DFT-r2SCAN predicts that MnGeOSe (#14) has a volume of the conventional unit cell of 607.0 Å³ and a number of formula units Z of 8. DFT-r2SCAN gives Y2C2As (C2/m) a unit-cell volume (10 atoms) of 182.5 Å³ and a volume per atom of 18.25 Å³. LAK gives UB₄ (#127) a volume of the unit cell (Z = 4) of 205.8 Å³. r²SCAN+rVV10 predicts that BiSnNb2S4 (P3m1) has a volume of the conventional unit cell (8 atoms) of 170.8 Å³. r²SCAN+U gives spinel MgRh2O4 (Fd-3m) a conventional cell volume (56 atoms) of 624.4 Å³ and a volume per atom of 11.15 Å³. r²SCANh gives Ba2ZnWO6 (Fm-3m) a unit cell volume (Z = 4) of 533.6 Å³. DFT-r2SCAN predicts that PtAu3 (R-3m) has a conventional cell volume (hexagonal axes) of 202.6 Å³ and a number of atoms in the cell of 12. DFT-PBE predicts that Hf4Co7Ge6 (Im-3m) has a unit cell volume (Z = 2) of 483.5 Å³. MACE-MPA-0 (machine-learned potential) predicts that Co₂MgO₄ (#227) has a volume of the unit cell (Z = 8) of 559.9 Å³. DFT-PBEsol predicts that WBO₄ (#82) has a cell volume V of 196.7 Å³ and a number of atoms in the cell of 12. DFT (LDA) predicts that MnFe5In4 (P4/mmm) has a cell volume V (Z = 1) of 138.0 Å³. PET-OMAD-S (machine-learned potential) gives AuSn8Sb (C222) a unit cell volume of 531.7 Å³ and a number of atoms in the cell of 20. vdW-DF3-opt2 gives ZrS₅ (#63) a conventional cell volume of 528.0 Å³, a number of formula units Z of 4 and a volume per atom of 22.00 Å³. DFT-PBEsol predicts that Co₄LaSi (#65) has a volume of the conventional unit cell of 164.1 Å³, a number of formula units Z of 2 and a volume per atom of 13.68 Å³. PET-OMat-S (machine-learned potential) gives Ni₃Pt₃Ge₂Si (#6) a volume of the unit cell of 124.2 Å³, a number of atoms in the cell of 9 and a volume per atom of 13.80 Å³. SOGGA gives HfCoP (P-62m) a cell volume of 118.4 Å³ and a number of atoms in the cell of 9. DFT (LDA) predicts that elpasolite YNaCs₂Cl₆ has a cell volume V (Z = 4) of 1121 Å³ and a volume per atom of 28.02 Å³. DFT-r2SCAN gives InAlS3 (R3c) a cell volume V (hexagonal axes, 30 atoms) of 586.8 Å³ and a volume per atom of 19.56 Å³. r²SCAN+rVV10 predicts that Cs2Hf8NiBe7HgTe8 (P1) has a unit cell volume (Z = 1) of 628.3 Å³ and a volume per atom of 23.27 Å³. DFT-r2SCAN predicts that antiperovskite TlSc₃C has a cell volume of 93.35 Å³ and a number of formula units Z of 1. MACE-MPA-0 (machine-learned potential) predicts that post-perovskite ZnGeO₃ has a unit-cell volume (Z = 4) of 196.1 Å³. SevenNet-0 (machine-learned potential) predicts that Ag₃Br₂I (#187) has a conventional cell volume (Z = 1) of 161.7 Å³. DFT-PBEsol predicts that Ta2GaC MAX phase (P63/mmc) has a unit cell volume of 111.8 Å³ and a number of atoms in the cell of 8. PET-OMAD-S (machine-learned potential) gives TiNi2Sn (Fm-3m) a unit cell volume of 220.2 Å³, a number of atoms in the cell of 16 and a volume per atom of 13.76 Å³.